Computed values

strontium titanium nitride (Sr$_{5}$Ti$_{2}$N$_{6}$) (space group C2/c), nitrogen-site oxygen, at (0.06, 0.48, 0.38), Wyckoff 8f by r2SCAN with HSE06 band edges (remark: further charges may be stable) => donor level (0/+1) above E$_{v}$ 2.21 eV
Sc$_{5}$O$_{5}$N (space group C2/m) by r2SCAN => plasma frequency 4.23 eV, Fermi-surface rms average of v$_{F}$ 5.58 ×10⁵ m/s, bulk resistivity × electron mean free path 15.9 ×10⁻¹⁶ Ω m², lowest plasma frequency ω$_{p}$ 3.53 eV, ħω_p (max) 4.85 eV, ρλ product along the best axis 12.8 ×10⁻¹⁶ Ω m²
indium aluminum nitride (InAl$_{4}$N$_{5}$) (space group P2$_{1}$), temperature: 300, grain: 20 by Boltzmann equation in the hybrid HSE06 => average lattice thermal conductivity at room temperature from the Boltzmann transport equation (HSE06) 70.41 W/m-K, lowest principal lattice thermal conductivity (LTC) at room temperature from an HSE06 phonon BTE calculation 64.23 W/m-K, ratio of maximum to minimum directional lattice thermal conductivity at room temperature from the Boltzmann transport equation with HSE06 1.25, mean ratio of phonon linewidth to phonon frequency at room temperature from the Boltzmann equation with HSE06 force constants 0.30 %, wave-like tunneling fraction of κ$_{L}$ at room temperature from the Boltzmann transport equation with HSE06 0.00 %, average lattice thermal conductivity at room temperature for a grain size of 20 nm (HSE06) 8.6 W/m-K
Pb$_{6}$WO$_{6}$(BO$_{3}$)$_{2}$ (space group Cmcm) by r2SCAN+rVV10 shifted to the HSE06 gap => long-wavelength refractive index 2.15, electronic dielectric constant 4.64, index of refraction at 589 nm 2.23, birefringence in the long-wavelength limit 0.019, double refraction for 589 nm light 0.021, reciprocal dispersive power 20
tantalum niobium tin oxide (TaNbSnO$_{6}$) (space group C2) by HSE06 => volume per atom 13.0 Å3/atom
Co$_{2}$Ni$_{2}$Cu intermetallic (space group P$\bar{3}$m1), (10$\bar{1}$0) facet, t$_{film}$ = 6.4 Å by r2SCAN (remark: doubtful: it includes the strain energy of another functional's geometry) => surface energy per unit area 2.62 J/m²
Y6GeAs2Se3 (space group C2/m) by r2SCAN => mean energy of the filled arsenic 4s states measured from the Fermi level -11.40 eV, per-atom electron population of the occupied As(4p) states 4.0, mean energy of the filled arsenic 4p states measured from the Fermi level -3.26 eV, per-atom electron population of the occupied Se(4p) states 4.7, mean energy of the filled selenium 4p states measured from the Fermi level -4.76 eV
Sc$_{2}$HfCu$_{3}$ intermetallic (space group Cmmm) by r2SCAN => volume per atom 16.9 Å3/atom
indium chromium tantalum oxide (InCrTaO$_{6}$) (space group P4$_{2}$nm) by r2SCAN+SOC => local orbital moment on Ta for spin quantisation along the c axis -0.003 Bohr magnetons, orbital moment of Cr for a-axis magnetisation -0.039 Bohr magnetons, orbital moment of Ta for a-axis magnetisation -0.004 Bohr magnetons
Na3AsS3 (space group P213), at 300 K by r2SCAN => median MFP of heat-carrying phonons 7.4 nm, thermal-conductivity-weighted median phonon group velocity 2.2 km s⁻¹, median relaxation time of heat-carrying phonons 2.9 ps
Zn$_{4}$N$_{2}$HF (space group F222) by HSE06 => mixing energy relative to Zn$_{2}$NF and Zn$_{2}$NH in the I41/amd structure 9.911 meV/atom
zinc scandium niobium nitride (ZnScNb$_{2}$N$_{5}$) (space group C2/m) by r2SCAN => ΔE$_{f}$ -1.09 eV/atom
silver plutonium bromide (AgPuBr$_{4}$) (space group C2/m) by r2SCAN+rVV10 => occupied Br 4p band center relative to the valence band maximum -2.92 eV
iron iridium silicide (Fe$_{3}$IrSi$_{4}$) (space group R3) by PBEsol+DMFT => largest long-lived d-shell local moment in the paramagnetic state 0.449 Bohr magnetons, largest instantaneous d-electron local moment 1.646 Bohr magnetons, QP mass enhancement 1.646
Cu2MgSiTe4 (space group I-42m) by r2SCAN+rVV10 => per-atom electron population of the occupied Cu(3d) states 9.8, occupied Cu 3d band center relative to the valence band maximum -2.20 eV, per-atom electron population of the occupied Si(3p) states 2.5, per-atom electron population of the occupied Te(5s) states 1.8, occupied Te 5s band center relative to the valence band maximum -11.67 eV, per-atom electron population of the occupied Te(5p) states 4.7
Sc$_{2}$PdZn$_{3}$ intermetallic (space group Fmmm) by r2SCAN => bare Drude plasma energy 4.26 eV, unscreened plasma energy (minimum over polarisation directions) 3.50 eV, ħω of the lowest plasmon 7.18 eV, plasmonic quality factor −ε$_{1}$/ε$_{2}$ at 633 nm 0.77, solar absorptance at zero transmittance 36 %, luminous transmittance T$_{lum}$ for a 10 nm thin film 37 %
barium tin fluoride (BaSn$_{2}$F$_{11}$) (space group Cmmm) by r2SCAN => band gap pressure coefficient 28.7 meV/GPa, calculated hydrostatic deformation potential of the gap (dE_g/dlnV) -1.18 eV, calculated derivative of the smallest direct gap with respect to ln V -1.18 eV, d ln M/d ln V -0.01, B 41.0 GPa
copper tungsten oxide (Cu$_{3}$WO$_{6}$) (space group Pa$\bar{3}$), temperature: 300 by Boltzmann equation in PET-OMat, on a structure that the potential relaxed and DFT didn't (remark: without scattering by spins) => average lattice thermal conductivity at room temperature from the Boltzmann transport equation with a machine-learned potential 1.79 W/m-K, highest principal lattice thermal conductivity at room temperature from the Peierls–Boltzmann equation with a machine-learned force field 1.79 W/m-K, lattice thermal conductivity along the least conductive direction at room temperature (BTE, machine-learned potential) 1.79 W/m-K, lattice thermal conductivity anisotropy ratio κ$_{max}$/κ$_{min}$ at room temperature (BTE, machine-learned potential) 1.00, κ$_{L}$,avg (300 K, isotopically pure, BTE, MLIP) 1.79 W/m-K, lattice thermal conductivity along the a axis at room temperature from the Boltzmann transport equation with a machine learning interatomic potential 1.79 W/m-K
alpha′-CoFe, (110) biaxial strain, ε = +3% by HSEsol => net spin moment 2.49 μB/atom [experiment: unstrained CoFe (Pm-3m): saturation moment per atom = 2.42 μB (ordered alloy)]
IrNi7 (space group Fm-3m) by r2SCAN => ΔE$_{f}$ 0.01 eV/atom
iron ruthenium aluminum silicide (FeRu$_{2}$Al$_{4}$Si) (space group P4/mmm), (1 1 0) facet by r2SCAN => workfunction 4.64 eV
La$_{4}$Cu$_{4}$O$_{4}$Se$_{3}$S (space group P4mm) by r2SCAN => vibrational free energy F$_{vib}$ at T = 50 K 35 meV/atom, vibrational free energy F$_{vib}$ at T = 100 K 30 meV/atom, vibrational free energy F$_{vib}$ at T = 200 K 10 meV/atom, vibrational free energy F$_{vib}$ at T = 298 K -20 meV/atom, vibrational free energy F$_{vib}$ at T = 600 K -155 meV/atom, vibrational free energy F$_{vib}$ at T = 1000 K -392 meV/atom
rubidium lanthanum platinum oxide (RbLaPtO$_{3}$) (space group C2/m) by r2SCAN shifted to the HSE06 gap => refractive index at 589 nm at 4° to the c axis 2.12, 589 nm index of refraction with vibration direction approximately normal to (100) 2.25, refractive index for 589 nm light polarised parallel to the b-axis 2.35
niobium oxide (Nb$_{2}$O$_{5}$) (space group C2/m) by r2SCAN (remark: doubtful: a label or description may not fit the structure that was computed) => electron band mass 0.76 m_0 [experiment: Nb2O5 (phase not stated): electron mass = 3 m_e (density-of-states)]